{"formula": "Cs3Bi2NpSe6", "sg": "C2/m", "xc": "r2SCAN+rVV10", "distance between the nearest bismuth and selenium atoms [Å]": 2.97, "distance between the nearest neptunium and selenium atoms [Å]": 2.97, "distance between the nearest cesium and selenium atoms [Å]": 3.57}
{"formula": "tetragonal Fr2IrF6", "sg": "I4/mmm", "xc": "r²SCAN", "hole effective mass in the ab plane [m_0]": 44}
{"formula": "orthorhombic WNi4Ru", "sg": "Cmmm", "xc": "r²SCAN", "ε″ (interband, 3 eV)": 23, "ε″ (interband, 5 eV)": 8.0}
{"formula": "hexagonal AlSe (aluminium monoselenide)", "sg": "P63/mmc", "case": "p-type transport", "xc": "r2SCAN with spin–orbit coupling", "thermoelectric power at 300 K and a carrier density of 1e+18 cm⁻³ [μV K⁻¹]": 518, "thermoelectric power at 300 K and a carrier density of 1e+19 cm⁻³ [μV K⁻¹]": 322, "thermoelectric power at 300 K and a carrier density of 1e+20 cm⁻³ [μV K⁻¹]": 137}
{"formula": "monoclinic VAg", "sg": "P21/m", "xc": "GGA-PBEsol", "cell volume per atom [A^3/atom]": 14.9}
{"formula": "hexagonal NaTi3Bi5", "sg": "P6/mmm", "xc": "r2SCAN+rVV10", "mean Bader atomic volume of sodium [Å³]": 13.4, "mean Bader atomic volume of titanium [Å³]": 12.9, "mean Bader atomic volume of bismuth [Å³]": 40.7}
{"formula": "HfZr2Pt4Sb4", "sg": "I-42m", "xc": "r²SCAN", "remark": "signs depend on the cell's orientation", "piezoelectric constant d14 [pC/N]": 0.7, "piezoelectric constant d36 [pC/N]": 0.9}
{"formula": "monoclinic MnFeSe2I", "sg": "P21/c", "xc": "r2SCAN+rVV10", "formation energy per atom [eV per atom]": -0.55}
{"formula": "Th3P4-type Th3Sb4", "xc": "HSE06", "theoretical smallest direct band-gap energy Eg,dir [eV]": 0.58, "theoretical E_gap with SO coupling [eV]": 0.07, "theoretical smallest direct gap including spin–orbit coupling (SOC) [eV]": 0.50}
{"formula": "rhombohedral LiAl3N2O2F12", "sg": "R-3m", "xc": "r2SCAN+rVV10", "cell volume per atom [A^3/atom]": 11.6}
{"formula": "Na2ZnCl4", "sg": "Pnma", "xc": "r²SCAN", "max. phonon frequency [cm⁻¹]": 329, "ωLO,max at Γ [cm⁻¹]": 329, "average phonon frequency [cm⁻¹]": 153, "Debye temperature ΘD based on the mean phonon frequency ⟨ω⟩ [K]": 293, "widest phononic band gap [cm⁻¹]": 32, "ZPVE [meV per atom]": 28.4}
{"formula": "tetragonal RuWO4", "sg": "I41md", "xc": "r2SCAN+U", "K0 [GPa]": 263}